Task: estimate the HSE06+D3(BJ) result for Sn2O3 (space group C2/m).
Answer: unit cell volume (Z = 4) 302.8 Å³

Q: What does DFT-PBE give for Ga3Fe2Ca (space group Cmcm)?
A: The unit cell volume is 411.6 Å³ and the number of atoms in the cell is 24.

Task: estimate the PET-OMat-S (machine-learned potential) result for SrMg3Ag2 (space group P6/mmm).
Answer: unit cell volume 148.0 Å³ and number of formula units Z 1

Q: What does MACE-MPA-0 (machine-learned potential) give for Hf2LaNaO6 (space group I-42m)?
A: The unit cell volume is 269.6 Å³ and the number of atoms in the cell is 20.

Task: estimate the hybrid DFT (HSE06) result for HgCuAgSiTe4 (space group I-4).
Answer: unit cell volume (Z = 2) 477.6 Å³

Task: estimate the DFT (r2SCAN) result for Tl2ZrSe3 (space group P21/m).
Answer: unit cell volume (12 atoms) 346.1 Å³ and volume per atom 28.84 Å³

Task: estimate the SevenNet-0 (machine-learned potential) result for WZrN (space group P3m1).
Answer: unit cell volume 42.20 Å³ and number of atoms in the cell 3

Task: estimate the DFT-PBEsol result for MoMg2B6 (space group P6/mmm).
Answer: unit cell volume (Z = 1) 82.27 Å³

Task: estimate the DFT-PBEsol result for HfBaNCl (space group R3m).
Answer: unit cell volume (hexagonal axes) 230.1 Å³, number of atoms in the cell 12 and volume per atom 19.18 Å³

Task: estimate the SCAN+rVV10 result for Zr2O (space group Pnnm).
Answer: unit cell volume 94.47 Å³ and number of formula units Z 2

Q: What does DFT (r2SCAN) give for SrMgCu4Sn2 (space group R-3m)?
A: The unit cell volume (hexagonal axes) is 457.9 Å³ and the number of formula units Z is 3.

Task: estimate the HISS result for Re4S4Te3Se (space group R3m).
Answer: unit cell volume (hexagonal axes, 36 atoms) 734.9 Å³

Task: estimate the PET-OMAD-S+D3(BJ) (machine-learned potential) result for RhSnTe (space group P21/c).
Answer: unit cell volume 255.4 Å³ and number of formula units Z 4

Task: estimate the WC result for GaPd2Mg (space group Fm-3m).
Answer: unit cell volume (Z = 4) 239.0 Å³

Q: What does DFT (r2SCAN) give for SnTiCa2O6 (space group P4/mmm)?
A: The unit cell volume is 122.7 Å³ and the number of formula units Z is 1.

Q: What does DFT-PBEsol give for Cu2Li3O4 (space group C2/m)?
A: The unit cell volume is 174.2 Å³ and the number of atoms in the cell is 18.